crystal & space group & system & theory & remark & result \\
\hline
AcZnIO6 & P312 & - & r2SCAN & - & density-of-states mass of conduction electrons 0.55 m_e; effective density of states for electrons at T = 300 K 1e+19 cm^-3; ΔE to next CB 3.56 eV; effective mass of a hole (m*$_{h}$) 5.4 m_e; hole density-of-states effective mass 11 m_e; hole effective density of states (Nv) at 300 K 9.4e+20 cm^-3 \\
manganese tetraboride (MnB$_{4}$) & Pnnm, no. 58 & under uniaxial strain of +2.25% in the [100] direction & r2SCAN & - & magnetic moment per atom 0.1 Bohr magnetons per atom \\
CuCdAlS$_{3}$(010) & Cm, no. 8 & 5.7 Å thick & HSE06 & - & VBM depth below vacuum 6.0 eV \\
Cmc21 Rb2S3(110) on P-3m1 ZrSe2(0001) & - & - & r²SCAN+rVV10 with HSE06 band edges & - & valence band offset ΔE$_{v}$ (positive if lower in ZrSe$_{2}$) 0.200 eV; conduction band offset ΔE$_{c}$ (positive if lower in ZrSe$_{2}$) 1.75 eV \\
Pd$_{3}$InAl$_{2}$ & P4/mmm, no. 123 & - & r2SCAN & - & elastic constant C$_{11}$ 199 GPa; elastic constant C$_{12}$ 143 GPa; elastic constant C$_{13}$ 116 GPa; elastic constant C$_{33}$ 214 GPa; elastic constant C$_{44}$ 63.6 GPa; elastic constant C$_{66}$ 72.5 GPa \\
HfPtCuZn & F-43m, no. 216 & - & r2SCAN & - & density of electronic states g(E) within roughly 0.2 eV on either side of the Fermi level 0.513 states/eV per atom; mean magnitude of the group velocity on the Fermi surface 5.216 10⁵ m/s; orientationally averaged unscreened plasma frequency 5.048 eV; ρ × λ (directional average) 10.90 10⁻¹⁶ Ω m² \\
Mn$_{2}$Rh$_{6}$B & Fm-3m, no. 225 & - & r2SCAN & - & Mn 3d orbital occupancy per atom 5.4; occupied Mn 3d band center relative to the Fermi level -2.82 eV; Rh 4d orbital occupancy per atom 8.3; occupied Rh 4d band center relative to the Fermi level -2.81 eV; B 2p orbital occupancy per atom 2.4; occupied B 2p band center relative to the Fermi level -5.13 eV \\
Y$_{2}$AuIn$_{8}$ & P4/mmm, no. 123 & - & r2SCAN & - & optical reflectivity R at 450 nm 67 %; optical reflectivity R at 550 nm 68 %; optical reflectivity R at 633 nm 70 %; optical reflectivity R at 650 nm 70 % \\
Ta$_{3}$GaB$_{2}$ & P6$_{3}$/mmc, no. 194 & - & r2SCAN & - & total DOS at the Fermi energy calculated with SOC 0.28 per eV per atom \\
Rb$_{2}$Sn$_{2}$BiAs & P3m1, no. 156 & - & r²SCAN+rVV10 & - & density-of-states mass of conduction electrons 0.45 m_e; effective density of states for electrons at T = 300 K 7.6e+18 cm^-3; ΔE to next CB 0.91 eV; effective mass of a hole (m*$_{h}$) 0.42 m_e; hole density-of-states effective mass 1.4 m_e; hole effective density of states (Nv) at 300 K 4.1e+19 cm^-3 \\
Nb$_{6}$SnSb & Amm2, no. 38 & - & r2SCAN & - & imaginary dielectric function ε$_{2}$ (interband only) at 0.5 eV 75; imaginary dielectric function ε$_{2}$ (interband only) at 0.75 eV 59; imaginary dielectric function ε$_{2}$ (interband only) at 1 eV 47; imaginary dielectric function ε$_{2}$ (interband only) at 1.25 eV 37; imaginary dielectric function ε$_{2}$ (interband only) at 1.5 eV 37; imaginary dielectric function ε$_{2}$ (interband only) at 2 eV 25 \\
MgNi3Si6 & R-3m & - & r2SCAN & - & main component V$_{zz}$ of the EFG tensor at Mg -1.95 ×10²¹ V/m²; η of the EFG at Mg 0.00; Mg NQCC (absolute value) 9.37 MHz; highest zero-field quadrupole resonance frequency of the Mg nuclei 2.81 MHz \\
BaFeS$_{2}$O$_{8}$ & P-3, no. 147 & neutral O vacancy (V$_\text{O}$) (4-fold site), simulation box of 36 atoms & PBEsol+DMFT & - & largest lasting magnetic moment of any d shell in the paramagnetic regime 3.863 μ_B; max. instantaneous d moment 3.881 μ_B \\
Ta$_{2}$V & I4/mmm, no. 139 & in the unit cell of Ta$_{2}$Nb & PBEsol & - & mean nearest-neighbor separation 2.800 Å; ⟨d$_{NN}$⟩ (V site, 8-fold coordination) 2.800 Å \\
Bi$_{2}$GeS$_{4}$ & R-3m, no. 166 & Bi vacancy (V$_\text{Bi}$) & r²SCAN+rVV10 with HSE06 band edges & further charges may be stable; By its imaginary polar vibration the perfect crystal would distort at 0 K, and these numbers are for the undistorted form & zero-phonon line for electron capture in charge state +3 0.82 eV; classical NMP barrier (e⁻ capture, initial charge state +3) 0.05 eV \\
two-layer pseudowollastonite (calcium metasilicate) & - & Si self-interstitial (Si$_\text{i}$) & HSE06 & further charges may be stable & (4+/2+) charge transition level above the VBM 3.07 eV; (4+/2+) charge transition level below the CBM 3.47 eV; (2+/0) charge transition level above the VBM 4.72 eV; (2+/0) charge transition level below the CBM 1.82 eV \\
scheelite strontium tungstate & I4$_{1}$/a, no. 88 & neutral W vacancy (V$_\text{W}$), W-rich growth conditions & r2SCAN & - & variation of the total magnetic moment 0.0 μ_B \\
Tl2BaLa2O7 & P42/mnm & - & r2SCAN & - & enthalpy of formation -2.3 eV/atom \\
Cu3AsSe4 & P-43m & - & TM & - & density of electronic states g(E) within roughly 0.2 eV on either side of the Fermi level 0.366 states/eV per atom \\
ordered WReS$_{3.5}$Se$_{0.5}$ & P3m1, no. 156 & - & LDA & doubtful: it includes the strain energy of another functional's geometry & enthalpy of formation -0.7 eV/atom \\
SrRuO$_{4}$ & I4$_{1}$/amd, no. 141 & - & r2SCAN & - & largest spin magnetic moment in an atom-centered sphere 0.78 μ_B \\
Mg$_{2}$NiPdAs$_{2}$ & Ibam, no. 72 & - & r2SCAN & - & small-sphere absorption in water over the 400–700 nm range 12 μm²/μm³; small-sphere absorption in water over the 700–1350 nm range 15 μm²/μm³ \\
Li$_{4}$CuCl$_{5}$ & R3m, no. 160 & - & HSE06 & - & calculated widest DOS gap near the Fermi level E$_{F}$ 3.697 eV; calculated ε(lowest unoccupied) − ε(highest occupied) 3.697 eV \\
P4/nmm NdOCl(001)/P4$_{2}$/mnm TiO$_{2}$(100) interface & - & - & r²SCAN+rVV10 & - & ideal work of separation 0.190 J/m^2; shortest distance across the interface 2.91 Å; interfacial dipole energy 0.0792 eV \\